Computed values

According to PBE+U, Fe3SiO5 [Pmn21] has a volume of the conventional unit cell (18 atoms) of 206.3 Å³.
At the PBEsol level, In2Sc3N5 [I4/mmm] shows a volume of the conventional unit cell of 235.3 Å³, a number of atoms in the cell of 20 and a volume per atom of 11.77 Å³.
At the PET-OMat-S (machine-learned potential) level, Co3Cu3In2Bi2 [Pmm2] shows a unit-cell volume of 177.1 Å³ and a number of atoms in the cell of 10.
According to PBE+U, Cr2V8O15F5 [Amm2] has a unit cell volume of 665.4 Å³ and a number of formula units Z of 2.
At the PBEsol level, TiHf3C2Si2 [P3m1] shows a conventional cell volume of 116.2 Å³, a number of formula units Z of 1 and a volume per atom of 14.53 Å³.
At the r²SCAN+rVV10 level, CrAlF5 [C2/c] shows a conventional cell volume of 327.3 Å³, a number of formula units Z of 4 and a volume per atom of 11.69 Å³.
According to r²SCAN, double perovskite WCaSr2O6 [P21/c] has a unit-cell volume (Z = 2) of 277.2 Å³ and a volume per atom of 13.86 Å³.
According to r²SCAN, Ag2Sb2SeS5 [Cm] has a volume of the unit cell of 499.3 Å³ and a number of formula units Z of 2.
According to r²SCAN, Au2HPSe4 [P1] has a cell volume V (8 atoms) of 204.5 Å³.
According to vdW-DF, MoHfS2Te2 [P3m1] has a cell volume (Z = 1) of 156.5 Å³.
At the r²SCAN level, GaLi [Fd-3m] shows a cell volume (Z = 8) of 234.6 Å³.
At the PET-OMAD-S (machine-learned potential) level, AlPt2W [P4/mmm] shows a unit cell volume (Z = 1) of 58.43 Å³ and a volume per atom of 14.61 Å³.
At the r²SCAN level, La2AsN [P21/m] shows a conventional cell volume (Z = 2) of 199.4 Å³.
According to r²SCAN, SC16 gallium arsenide [Pa-3] has a cell volume of 337.3 Å³, a number of formula units Z of 8 and a volume per atom of 21.08 Å³.
According to PBEsol, BaNbAs2 [P63/mmc] has a unit cell volume (8 atoms) of 189.1 Å³.
At the r²SCANh level, Sn8Zn7Cu15PbAgS32 [P1] shows a unit cell volume of 1304 Å³ and a number of atoms in the cell of 64.
At the MACE-MPA-0 (machine-learned potential) level, lacunar spinel GaNb4S8 shows a unit cell volume of 1032 Å³ and a number of formula units Z of 4.
According to PBEsol, Cu2HfCa [P4/mmm] has a conventional cell volume of 74.91 Å³ and a number of atoms in the cell of 4.
At the LDA level, Ca2MoInN [P4/mmm] (remark: doubtful) shows a cell volume of 94.17 Å³, a number of formula units Z of 1 and a volume per atom of 18.83 Å³.
At the r²SCAN level, rock-salt indium monoselenide [Fm-3m] shows a unit cell volume (8 atoms) of 201.0 Å³.
At the r²SCAN level, Zn17Lu2 [R-3m] shows a unit-cell volume (hexagonal axes, Z = 3) of 863.6 Å³.
At the PBEsol level, V5W2N7 [P-6m2] shows a volume of the unit cell (Z = 1) of 124.8 Å³ and a volume per atom of 8.916 Å³.
According to r²SCAN, scandium dihydrogen phosphate [R3c] has a cell volume V (hexagonal axes, 132 atoms) of 1552 Å³ and a volume per atom of 11.76 Å³.
At the PBEsol level, VTi3S8 [Immm] shows a volume of the conventional unit cell of 440.4 Å³ and a number of atoms in the cell of 24.